HSE06 run on CrVP [P-31m] finished: atomic volume = 13.8 Å³ per atom
MS2 run on TiAsH [F-43m] finished: atomic volume = 15.7 Å³ per atom
r2SCAN+rVV10 run on SnY8Sb3Te4 [R-3m] finished: atomic volume = 29.4 Å³ per atom
r2SCAN run on AlAu6Pd12 [R-3] finished: atomic volume = 15.6 Å³ per atom
r2SCAN run on ZnAg2K3F9 [C2/m] finished: atomic volume = 15.1 Å³ per atom
r2SCAN run on V3W2Ru [P4/mmm] finished: atomic volume = 14.1 Å³ per atom
r2SCAN run on Sn3Pt4YSr2 [P-4m2] finished: atomic volume = 23.9 Å³ per atom
r2SCAN+rVV10 run on TcHg4Cu8Si3Te8Se8 [C2] finished: atomic volume = 24.9 Å³ per atom